Crystal; Space group; Functional; Result
Ca₄Be₃(SeO₄)F₁₂; No. 1; r2SCAN+rVV10; "volume of the unit cell 277.2 Å³; number of atoms in the cell 24"
La4Ti3O12; R-3; r2SCAN+rVV10; "volume of the unit cell (hexagonal axes) 695.4 Å³; number of atoms in the cell 57"